Calculated properties

trigonal Mg$_{3}$W$_{4}$Se$_{4}$S$_{4}$Cl$_{6}$ (space group P-3, #147) by r2SCAN+rVV10 -> unit cell volume (Z = 2) 887.5 Å³, volume per atom 21.13 Å³
α-WB by LDA -> unit cell volume (Z = 8) 161.3 Å³, volume per atom 10.08 Å³
gamma-InSe (space group R3m) by PBE+D3 -> conventional cell volume (hexagonal axes, 12 atoms) 356.0 Å³, volume per atom 29.67 Å³
orthorhombic La$_{4}$CS$_{2}$ (space group Cmmm, #65) by r²SCAN -> unit cell volume (14 atoms) 392.0 Å³, volume per atom 28.00 Å³